r2SCAN meta-GGA run on LuAl3O6 (Pnma) finished: magnetic moment = 0.00 μB per formula unit